Simulation summary

DFT-HSE06 run on amorphous As18Si5Se63.9Te13.1 (remark: a learned potential made the glass) finished: computed energy gap excluding band tails = 2.043 eV